Compound & Space group & Theory & Bulk modulus B [GPa] \\
\hline
RbNaZrS$_{3}$ & C2/c, monoclinic & r2SCAN+rVV10 & 31 \\
PrMnB$_{4}$ & Pbam, orthorhombic & DFT-r2SCAN & 164 \\
TbTi₂N & Cmmm, No. 65 & DFT-r2SCAN & 111 \\
Ba$_{2}$RuRhPb$_{2}$ & P-4m2, tetragonal & DFT-PBEsol & 38 \\
K4GaAl2Si3O12Br & Cc & DFT-r2SCAN & 81 \\
Y$_{2}$GaSn & Amm2, orthorhombic & DFT-r2SCAN & 72 \\
Dy2UC3 & C2/m & DFT-r2SCAN & 157 \\
La2NiIr3 & R-3m & DFT-r2SCAN & 167 \\
Sr$_{3}$MgO & Pm-3m, cubic & DFT-PBEsol & 34 \\
Sr11In7 & Fm-3m & DFT-r2SCAN & 26 \\
Zr$_{2}$Co$_{12}$P$_{7}$ & P-6, hexagonal & DFT-r2SCAN & 232 \\
Fe$_{6}$OF$_{11}$ & P1, triclinic & r2SCAN+U & 114 \\
Sr$_{2}$SnSe$_{4}$ & Ama2, orthorhombic & r2SCAN+rVV10 & 32 \\
Mg$_{4}$InGa & C2/m, monoclinic & DFT-r2SCAN & 47 \\
BaIn$_{2}$Te$_{2}$S$_{2}$ & Cccm, orthorhombic & r2SCAN+rVV10 & 29 \\
Sr$_{4}$GeSi$_{3}$ & Pmm2, orthorhombic & DFT-r2SCAN & 46 \\
In$_{4}$Ga$_{3}$O$_{9}$(AsO$_{4}$) & R3, rhombohedral & r2SCAN+rVV10 & 131 \\
Sn$_{4}$Se$_{5}$S$_{3}$ & Cm, monoclinic & DFT-PBEsol & 37 \\
V$_{7}$Cu & I4/mmm, tetragonal & DFT-r2SCAN & 191 \\
SrCr$_{2}$P$_{2}$ & I4/mmm, tetragonal & DFT-r2SCAN & 65 \\
PdFe$_{8}$ & I4/mmm, tetragonal & PET-OMat-S (machine-learned potential) & 153 \\
HfNb$_{2}$C$_{3}$ & P-3m1, trigonal & r2SCAN+rVV10 & 293 \\
LaPtSb & F-43m & optB88-vdW & 84 \\
Ba$_{2}$Pd$_{6}$BAs & R-3m, rhombohedral & DFT-r2SCAN & 96 \\
SrAg$_{5}$Te$_{4}$ & Immm, orthorhombic & r2SCAN+rVV10 & 44 \\
Tl$_{3}$AsSe$_{3}$ & R3m, rhombohedral & PBE+D3 & 23 \\
K3Fe2Co4As6 & C2/m & DFT-r2SCAN & 37 \\
Cs$_{2}$TlMnBr$_{3}$Cl$_{3}$ & I4/mmm, tetragonal & r2SCAN+rVV10 & 26 \\
LaRh$_{6}$Sn$_{3}$Si & P-6m2, hexagonal & DFT-r2SCAN & 167 \\
SrCaAl$_{2}$Si$_{2}$N$_{6}$ & P1, triclinic & DFT-r2SCAN & 175 \\
MnC₆N₂H₄Br₂ & P2₁ & r2SCAN+rVV10 & 14 \\
KMn$_{2}$O(HPO$_{4}$)(PO$_{4}$) & P2$_{1}$/m, monoclinic & r2SCAN+U & 82 \\